{"formula": "LiCaMg", "sg": "Cmcm", "xc": "r2SCAN meta-GGA", "R(58.4 nm) from TDDFT [%]": 0.00, "R(30.4 nm) from TDDFT [%]": 0.23, "TD-DFT optical penetration depth δ_p at λ = 58.4 nm [nm]": 579.9, "TD-DFT optical penetration depth δ_p at λ = 30.4 nm [nm]": 50.5}
{"formula": "CrVO4-type AlPO4", "xc": "r2SCAN meta-GGA", "R(58.4 nm) from TDDFT [%]": 17.8, "R(30.4 nm) from TDDFT [%]": 1.22, "TD-DFT optical penetration depth δ_p at λ = 58.4 nm [nm]": 5.3, "TD-DFT optical penetration depth δ_p at λ = 30.4 nm [nm]": 19.6}
{"formula": "CoB", "sg": "Pnma", "xc": "r2SCAN meta-GGA", "R(58.4 nm) from TDDFT [%]": 36.5, "R(30.4 nm) from TDDFT [%]": 1.58, "TD-DFT optical penetration depth δ_p at λ = 58.4 nm [nm]": 5.2, "TD-DFT optical penetration depth δ_p at λ = 30.4 nm [nm]": 20.5}
{"formula": "AlAsO4", "sg": "I41md", "xc": "r2SCAN meta-GGA", "R(58.4 nm) from TDDFT [%]": 24.7, "R(30.4 nm) from TDDFT [%]": 1.14, "TD-DFT optical penetration depth δ_p at λ = 58.4 nm [nm]": 4.8, "TD-DFT optical penetration depth δ_p at λ = 30.4 nm [nm]": 22.2}